Ti6Nb2Pd3Pt (space group I4mm) by PBEsol+DMFT => linear specific heat coefficient γ 44.54 mJ/(mol K²)
ordered ZnGe0.5Si0.5As2 (space group I-4) by r2SCAN => constant-volume heat capacity at 50 K 26.0 J/(mol K), constant-volume heat capacity at 100 K 56.0 J/(mol K), constant-volume heat capacity at 200 K 82.8 J/(mol K), constant-volume heat capacity at 298 K 91.2 J/(mol K), constant-volume heat capacity at 600 K 97.6 J/(mol K), constant-volume heat capacity at 1000 K 98.8 J/(mol K)
FeZr2Ga2 (space group P4/mbm) by PBEsol+DMFT => linear specific heat coefficient γ 33.740 mJ/(mol K²)
Pt5La6 (space group C2/m) by r2SCAN => E_hull 18 meV atom⁻¹, energy of cohesion 5.89 eV per atom, total DOS at the Fermi energy 0.76 per eV per atom, γ_band 19.7 mJ/(mol K²), crystal density 9.25 g/cm³, formation enthalpy with spin-orbit coupling -1.116 eV per atom
alpha-Al2BaGe2 by r2SCAN => E_hull 0.0 meV atom⁻¹, energy of cohesion 3.89 eV per atom, total DOS at the Fermi energy 0.05 per eV per atom, γ_band 0.60 mJ/(mol K²), crystal density 4.64 g/cm³
Al5Co4V (space group P4/mmm) by PBEsol+DMFT => linear specific heat coefficient γ 13.92 mJ/(mol K²)
Ta4FeSe4 (space group Pbam) by r²SCAN+rVV10 => E_hull 2 meV atom⁻¹, energy of cohesion 6.13 eV per atom, total DOS at the Fermi energy 0.34 per eV per atom, γ_band 7.20 mJ/(mol K²), crystal density 9.11 g/cm³, formation enthalpy with spin-orbit coupling -0.677 eV per atom
Ru4Mg4Y5 (space group I4/mmm), element: Ru by a learned potential, harmonic, on a structure that the potential relaxed and DFT didn't => first phononic band gap edge ratio from a machine-learned interatomic potential (upper/lower, 1 when there is no gap) 1, ZPE (MLIP) 27.7 meV atom⁻¹, MLIP vibrational entropy S_vib at 298 K 459 J/(mol K), average vibrational frequency of Ru from a machine-learning potential 129 cm⁻¹
UCeK2S4 (space group P2/m) by r²SCAN+rVV10 => E_hull 0.0 meV atom⁻¹, energy of cohesion 5.02 eV per atom, total DOS at the Fermi energy 0.03 per eV per atom, γ_band 0.48 mJ/(mol K²), crystal density 4.41 g/cm³, formation enthalpy with spin-orbit coupling -1.947 eV per atom
Ni2Y5As (space group I4/mcm) by r2SCAN => E_hull 59 meV atom⁻¹, energy of cohesion 4.69 eV per atom, total DOS at the Fermi energy 0.78 per eV per atom, γ_band 14.64 mJ/(mol K²), crystal density 5.74 g/cm³
Ga2Rh5As (space group Pbam) by r2SCAN => E_hull 12 meV atom⁻¹, energy of cohesion 5.02 eV per atom, total DOS at the Fermi energy 0.67 per eV per atom, γ_band 12.56 mJ/(mol K²), crystal density 10.85 g/cm³
Zr4Sr4O11 (space group P1) by r2SCAN => constant-volume heat capacity at 50 K 82 J/(mol K), constant-volume heat capacity at 100 K 201 J/(mol K), constant-volume heat capacity at 200 K 334 J/(mol K), constant-volume heat capacity at 298 K 395 J/(mol K), constant-volume heat capacity at 600 K 450 J/(mol K), constant-volume heat capacity at 1000 K 466 J/(mol K)
a-(P2O5)0.4(Al2O3)0.2(Na2O)0.35(K2O)0.05 by r²SCAN+rVV10 (remark: a learned potential made the glass) => S_vib(300 K) 2.19 k_B per atom, zero-point energy (ZPE) 89.4 meV atom⁻¹
GaAlPSb (space group Pmm2) by PET-OMAD-S (machine-learned potential) => min. optical phonon freq. at Γ (imag. as negative) 75.31 cm⁻¹, α_V/3 (300 K) 4.287 ×10⁻⁶ K⁻¹, Grüneisen parameter at 300 K 0.526, constant-pressure heat capacity at 300 K 90.04 J/(mol K), entropy at 298.15 K 121.64 J/(mol K)
Au2Pd3Ba (space group P6/mmm) by r2SCAN => E_hull 0.0 meV atom⁻¹, energy of cohesion 4.06 eV per atom, total DOS at the Fermi energy 0.51 per eV per atom, γ_band 7.20 mJ/(mol K²), crystal density 11.47 g/cm³, formation enthalpy with spin-orbit coupling -0.525 eV per atom
AlZn2Y5 (space group I4/mcm) by r2SCAN => E_hull 23 meV atom⁻¹, energy of cohesion 3.70 eV per atom, total DOS at the Fermi energy 0.91 per eV per atom, γ_band 17.12 mJ/(mol K²), crystal density 4.81 g/cm³
SrLuAgSe3 (space group Cmcm) by PBEsol => min. optical phonon freq. at Γ (imag. as negative) 36.78 cm⁻¹, α_V/3 (300 K) 17.37 ×10⁻⁶ K⁻¹, Grüneisen parameter at 300 K 1.626, constant-pressure heat capacity at 300 K 148.98 J/(mol K), entropy at 298.15 K 256.56 J/(mol K)
In3AgPt4Ba2 (space group P-4m2) by r2SCAN => E_hull 38 meV atom⁻¹, energy of cohesion 4.37 eV per atom, total DOS at the Fermi energy 0.47 per eV per atom, γ_band 11.0 mJ/(mol K²), crystal density 10.37 g/cm³, formation enthalpy with spin-orbit coupling -0.647 eV per atom
AlSc2 (space group P6_3/mmc) by r²SCAN, quasi-harmonic to first order, at constant pressure, with the electrons' part, if any => r2SCAN isobaric heat capacity at 300 K 72.0 J/(mol K)
Pt2Ru3Y8 (space group Cmmm) by r2SCAN => E_hull 23 meV atom⁻¹, energy of cohesion 5.48 eV per atom, total DOS at the Fermi energy 0.52 per eV per atom, γ_band 16.0 mJ/(mol K²), crystal density 7.34 g/cm³, formation enthalpy with spin-orbit coupling -0.614 eV per atom
a-HfO2-Sc2O3 (molar ratio 78.8:21.2) by r²SCAN+rVV10 (remark: a learned potential made the glass) => S_vib(300 K) 2.37 k_B per atom, zero-point energy (ZPE) 67.6 meV atom⁻¹
Ti5RuIr4 (space group P4/mmm) by r2SCAN => E_hull 76 meV atom⁻¹, energy of cohesion 6.68 eV per atom, total DOS at the Fermi energy 0.91 per eV per atom, γ_band 21.5 mJ/(mol K²), crystal density 12.42 g/cm³, formation enthalpy with spin-orbit coupling -0.855 eV per atom
ZnZr7 (space group P4/mmm) by r2SCAN => E_hull 68 meV atom⁻¹, energy of cohesion 5.18 eV per atom, total DOS at the Fermi energy 1.10 per eV per atom, γ_band 20.80 mJ/(mol K²), crystal density 6.65 g/cm³
ScCuF5 (space group C2/c) by r2SCAN => constant-volume heat capacity at 50 K 27.3 J/(mol K), constant-volume heat capacity at 100 K 70.7 J/(mol K), constant-volume heat capacity at 200 K 123.2 J/(mol K), constant-volume heat capacity at 298 K 146.3 J/(mol K), constant-volume heat capacity at 600 K 166.6 J/(mol K), constant-volume heat capacity at 1000 K 171.5 J/(mol K)